Within DFT-PBEsol, PdAgZnIn in F-43m, No. 216 is found to have a unit cell volume of 260.1 Å³ and a number of formula units Z of 4.

CaTiF6 in Fm-3m was studied in DFT-HSE06, where its unit cell volume equals 564.6 Å³ and its number of formula units Z equals 4.